{"formula": "SrLaIn4", "sg": "Imm2", "xc": "r2SCAN", "ratio of absorption cross-section to particle volume for a small sphere suspended in water at wavelengths of 400 to 700 nm [μm²/μm³]": 14, "ratio of absorption cross-section to particle volume for a small sphere suspended in water at wavelengths of 700 to 1350 nm [μm²/μm³]": 4.9}
{"formula": "TbAuIn", "sg": "P-62m", "xc": "r2SCAN", "ratio of absorption cross-section to particle volume for a small sphere suspended in water at wavelengths of 400 to 700 nm [μm²/μm³]": 15, "ratio of absorption cross-section to particle volume for a small sphere suspended in water at wavelengths of 700 to 1350 nm [μm²/μm³]": 3.8}
{"formula": "LaRhIrAl5", "sg": "Imm2", "xc": "r2SCAN", "ratio of absorption cross-section to particle volume for a small sphere suspended in water at wavelengths of 400 to 700 nm [μm²/μm³]": 20, "ratio of absorption cross-section to particle volume for a small sphere suspended in water at wavelengths of 700 to 1350 nm [μm²/μm³]": 5.5}
{"formula": "Bi2Cu2InO4Te2", "sg": "I4/mmm", "xc": "r2SCAN+rVV10", "ratio of absorption cross-section to particle volume for a small sphere suspended in water at wavelengths of 400 to 700 nm [μm²/μm³]": 5.1, "ratio of absorption cross-section to particle volume for a small sphere suspended in water at wavelengths of 700 to 1350 nm [μm²/μm³]": 11}
{"formula": "Y4CO3", "sg": "P2/c", "xc": "r2SCAN", "ratio of absorption cross-section to particle volume for a small sphere suspended in water at wavelengths of 400 to 700 nm [μm²/μm³]": 44, "ratio of absorption cross-section to particle volume for a small sphere suspended in water at wavelengths of 700 to 1350 nm [μm²/μm³]": 7.5}
{"formula": "Y2PdCu4Ga3", "sg": "P-4m2", "xc": "r2SCAN", "ratio of absorption cross-section to particle volume for a small sphere suspended in water at wavelengths of 400 to 700 nm [μm²/μm³]": 30, "ratio of absorption cross-section to particle volume for a small sphere suspended in water at wavelengths of 700 to 1350 nm [μm²/μm³]": 3.0}
{"formula": "YbPd2Ge2", "sg": "I4/mmm", "xc": "r2SCAN", "ratio of absorption cross-section to particle volume for a small sphere suspended in water at wavelengths of 400 to 700 nm [μm²/μm³]": 28, "ratio of absorption cross-section to particle volume for a small sphere suspended in water at wavelengths of 700 to 1350 nm [μm²/μm³]": 6.0}
{"formula": "Cu6GaAl", "sg": "Pmm2", "xc": "r2SCAN", "ratio of absorption cross-section to particle volume for a small sphere suspended in water at wavelengths of 400 to 700 nm [μm²/μm³]": 27, "ratio of absorption cross-section to particle volume for a small sphere suspended in water at wavelengths of 700 to 1350 nm [μm²/μm³]": 1.4}